Computed values

r²SCAN predicts that rhombohedral Ta3 W1 [R-3m, no. 166] has a states at the Fermi level per eV per atom of its element (Ta 5d) of 0.91 and a states at the Fermi level per eV per atom of its element (W 5d) of 0.63.
r2SCAN+rVV10 predicts that MgSiO2(TeO3) [Pbcn] has a calculated least direct gap of 4.21 eV.
r2SCAN+rVV10 predicts that V(110) on Sr-ended SrHfO3(101) (orthorhombic perovskite structure) (remark: this method failed a lab check: a work of adhesion's change between two substrates) has a work of separation of 1.49 J/m², a work of adhesion (at most twice the metal's surface energy) of 1.49 J/m² and a contact angle of 119 degrees.
r2SCAN + spin-orbit coupling gives positive charge carriers (holes) in monoclinic N6 Si2 Sr5 [C2/c, no. 15] a highest power factor over relaxation time (300 K) of 6.0 ×10¹⁰ W/(m K² s).
r²SCAN predicts that trigonal Cd1 Hg1 Mn2 Te4 [P3m1, no. 156] (remark: not the ground state) has a lowest optical phonon at the zone centre (negative if imaginary) of 20.11 cm⁻¹.
r²SCAN gives hexagonal As1 Ca1 Ga1 O1 [P63mc, no. 186] a lowest optical phonon at the zone centre (negative if imaginary) of 57.00 cm⁻¹.
r2SCAN+rVV10 gives monoclinic C10H10N2O4 [P21/c, no. 14] an electron density of states mass of 3.8 m_e, an effective density of conduction states at 300 K of 1.9e+20 per cm³, a distance to the next conduction band of 0.00 eV, a hole mass of 19 m_e, a hole density of states mass of 16 m_e and an effective density of valence states at 300 K of 1.6e+21 per cm³.
r²SCAN gives hexagonal nickel monosulfide [P63/m, no. 176] a width of hyperbolic range of 0.00 eV and a mean interband ε2 from 800 to 2500 nm of 34.
r²SCAN gives cubic Co6 Sb1 Sc12 [Im-3, no. 204] an electrons per atom (filled shells, Sb 5p) of 4.1 and a band centre from the Fermi level (filled shells, Sb 5p) of -3.45 eV.
r²SCAN gives rhombohedral Bi1 La1 O3 [R3c, no. 161] an electron Frohlich coupling of 2.76, an electron polaron binding of 175 meV, an electron polaron mass of 2.5 m_e, a hole Frohlich coupling of 4.23, a hole polaron binding of 275 meV and a hole polaron mass of 9.7 m_e.
r2SCAN + spin-orbit coupling gives orthorhombic B2 Ca1 Ir2 [Fddd, no. 70] (remark: The undoped crystal's own electrons and holes change the coefficient by 10 μV/K or more up to 10²¹ per cm³ at 300 K, up to 10²¹ at 600 K and up to 10²¹ at 900 K, and the second set's often at heavier doping and lower temperature too. Those values hang on the overlap, and on giving electrons and holes the same relaxation time. r2SCAN can close a real gap. HSE06 gives these bands no gap) a undoped conductivity over relaxation time (300 K) of 110 ×10¹⁸ per Ω m s, a undoped conductivity over relaxation time (600 K) of 120 ×10¹⁸ per Ω m s and a undoped conductivity over relaxation time (900 K) of 120 ×10¹⁸ per Ω m s.
optB86b-vdW predicts that rhombohedral As2 Sb2 Se3 [R-3m, no. 166] has a formation energy of -0.15 eV per atom.
r²SCAN gives ScFe4Al8 [I4/mmm] a volume of 14.2 Å³ per atom.
r²SCAN gives Ti2Ir2Sn [P4/mbm] a nearest neighbours (Ti–Ir) of 2.65 Å and a nearest neighbours (Ir–Sn) of 2.91 Å.
r²SCAN gives monoclinic Mg2 O6 Rb2 Te1 [C2/m, no. 12] an energy above hull of 0.0 meV/atom, a cohesive energy of 4.26 eV/atom, a density of 4.53 g/cm³ and a formation energy with spin-orbit coupling of -2.048 eV/atom.
r²SCAN gives N migration by the interstitial mechanism in MoS2 (bulk 2H, charge -1) (remark: this method missed its lab check) a migration barrier (within the (0 0 1) plane) of 2.30 eV.